crystal  symmetry  system  functional  cell volume per atom [Å³ per atom]
MgZnS₂  R3m  (0001) in-plane biaxial strain of -3%  PET-OMat-S (machine-learned potential)  20.8
Mg₂La₂Ag₂SiGe₃  C2  -  r2SCAN  21.2